Ag2ZnGeS4 (Pmn21) by r²SCAN => frequency of the strongest Raman-active phonon 355 cm^-1, Raman peak area percent (strongest line) 46, Raman efficiency of the strongest peak 3200 ×10⁻⁹ per cm per sr, Raman efficiency (total) 6900 ×10⁻⁹ per cm per sr, directionally averaged high-frequency permittivity 6.32
Ca2YTaO6 (P21/c) by r²SCAN => Pugh's ratio B/G 1.84, longitudinal wave velocity 6.83 km/s, shear wave velocity 3.83 km/s, average sound speed v_avg 4.27 km/s, Debye temperature (Θ_D) 539 K, κ_L,min 1.5 W m-1 K-1
monoclinic C10H8N6 (P2_1/c) by HSE06+D3 => calculated band gap 4.04 eV
hexagonal MnAl3 (P6_3/mmc) by r²SCAN => bulk modulus 94 GPa
tetragonal Cu15Sb4BTe20 (I-4), slab: large by r²SCAN => ΔE_ads(H2O) at the r²SCAN level -0.36 eV, ΔE_ads(NH3) at the r²SCAN level -1.31 eV, ΔE_ad(H2O) − ΔE_ad(NH3) from DFT with r²SCAN 0.96 eV
monoclinic AlPO4 (P2_1), p-type carriers by HSE06 + SOC => S (900 K, doping 1e+18 cm⁻³) 823 uV/K, S (900 K, doping 1e+19 cm⁻³) 625 uV/K, S (900 K, doping 1e+20 cm⁻³) 426 uV/K, S (900 K, doping 1e+21 cm⁻³) 230 uV/K
monoclinic K2CrNpSe4 (P2/m) by r2SCAN+rVV10 => unsigned on-site spin magnetic moment (Cr, w/ SOC) 3.24 μB, unsigned on-site spin magnetic moment (Np, w/ SOC) 3.41 μB, total spin magnetic moment with spin-orbit coupling 6.87 μB per formula unit
monoclinic Bi9I2 (P2_1/m) by r2SCAN+rVV10 => electronic DOS at the Fermi energy 0.26 per eV per atom
cubic Cu7Ga (Fm-3m) by r²SCAN => volume per atom 11.8 A^3/atom
tetragonal Ag2CuAsSe4 (I-4), (101) slab, terminated by Se over Cu by r2SCAN+rVV10 => work function φ 5.68 eV
tetragonal La2Pt4Ge3P (P-4m2) by r²SCAN => Ge 4s orbital occupancy per atom 1.4, barycentre of the filled part of the Ge 4s band referenced to the Fermi energy -9.21 eV, Ge 4p orbital occupancy per atom 2.8, barycentre of the filled part of the Ge 4p band referenced to the Fermi energy -3.78 eV, P 3p orbital occupancy per atom 3.5, barycentre of the filled part of the P 3p band referenced to the Fermi energy -4.65 eV
HgZnSe2 (P-4m2) by r2SCAN+rVV10 shifted to the HSE06 gap => calculated absorption onset relative to the band gap 0.03 eV, threshold energy for direct absorption of 10 per micrometer 2.45 eV, absorption coefficient at 589 nm from direct transitions 7.8 per μm, limiting efficiency of a 0.5-micrometre-thick solar cell based on the direct absorption spectrum 28.4 %
orthorhombic MgZn10Ga2 (Fmmm) by r²SCAN => EFG tensor eigenvalue V_zz for Mg -0.48 ×10²¹ V/m², asymmetry parameter of the electric field gradient at Mg 0.19, unsigned quadrupole coupling constant (QCC) of Mg 2.29 MHz, highest zero-field quadrupole resonance frequency of the Mg nuclei 0.681 MHz, EFG tensor eigenvalue V_zz for Ga 2.28 ×10²¹ V/m², asymmetry parameter of the electric field gradient at Ga 0.31
LaMg4Ag2 (P42/mnm) by r²SCAN => bulk modulus 52 GPa
hexagonal La2In (P-6m2) by r²SCAN => La 5d orbital occupancy per atom 2.1, barycentre of the filled part of the La 5d band referenced to the Fermi energy -1.17 eV, La 4f orbital occupancy per atom 0.1, barycentre of the filled part of the La 4f band referenced to the Fermi energy -0.69 eV, In 5s orbital occupancy per atom 1.2, barycentre of the filled part of the In 5s band referenced to the Fermi energy -5.09 eV
cubic LiHfPtGa (F-43m) by MACE-MPA-0 (machine-learned potential) => bulk modulus 166 GPa